Ti5Ir3 [P4/mmm]
functional: r2SCAN meta-GGA
Ti 3d partial density of states at the Fermi level per eV per Ti atom: 0.52
Ir 5d partial density of states at the Fermi level per eV per Ir atom: 0.43

BaMgSiO4 [P63]
functional: r2SCAN meta-GGA
band gap pressure coefficient: 62.6 meV/GPa
theoretical band gap volume deformation potential: -4.88 eV
theoretical rate of change of the minimum vertical gap with the natural logarithm of volume: -4.94 eV
bulk modulus of elasticity: 78.0 GPa